DFT (r2SCAN) predicts that orthorhombic CaScNi10 in Pmmm, orthorhombic has an average Bader volume per Ca atom of 12.1 Å^3, an average Bader volume per Sc atom of 10.7 Å^3 and an average Bader volume per Ni atom of 13.2 Å^3.
r2SCAN+rVV10 with HSE06 band edges gives Tm on Zn's site in MgZn2Te3 in Cc (site 4a at 0.0 0.25 0.5) (remark: 4f levels left out) a (+/-) charge transition level above the VBM of 2.00 eV and a (+/-) charge transition level below the CBM of 0.59 eV.
DFT (r2SCAN) gives rhombohedral dicopper trioxide in R-3c, rhombohedral (at 300 K) an upper cut-off frequency enclosing 50% of the integrated spectral thermal conductivity κ(ω) of 95 1/cm and an upper cut-off frequency enclosing 90% of the integrated spectral thermal conductivity κ(ω) of 227 1/cm.
DFT (r2SCAN) predicts that orthorhombic Ba3Pt4Al4 in Cmcm, orthorhombic has a √⟨u²⟩ per Cartesian component for Ba at 0 K of 0.046 angstrom, a √⟨u²⟩ per Cartesian component for Pt at 0 K of 0.037 angstrom and a √⟨u²⟩ per Cartesian component for Al at 0 K of 0.053 angstrom.
hybrid DFT (HSE06) gives BaSrLa2F10 in C2 (remark: doubtful: the cell and its end members may not have kept one structure) an energy of mixing ΔE_mix (reference states: BaLaF5 and SrLaF5, both in space group C2/c) of 2.550 meV atom⁻¹.
r2SCAN+D3(BJ) gives bcc sulphur hexafluoride (at 2 GPa) (remark: without LO-TO splitting) an ω_max(Γ) of 880 1/cm.
DFT (r2SCAN) predicts that tetragonal YNiBN in P4/nmm, tetragonal has an elastic shear modulus of 113 GPa, a Young's modulus E of 284 GPa, a transverse contraction ratio of 0.26, a ρ_calc of 6.31 g/cm3, a bulk modulus of 193 GPa and a universal elastic anisotropy (AU) of 0.30.
DFT-PBEsol predicts that Ge_Ti (site 2 of 5) in monoclinic HfTi5N4O6 in Cm, monoclinic (1 in 15) has a calculated largest eigenvalue gap in the neighborhood of the Fermi level of 1.738 eV and a calculated gap between the highest occupied and lowest unoccupied levels of 1.738 eV.